{"compound": "K2RuNbO6", "space_group": "Fm-3m", "method": "DFT-HSE06", "calculated least direct gap [eV]": 1.12, "density [g/cm³]": 5.07, "energy above competing phases [meV/atom]": 36}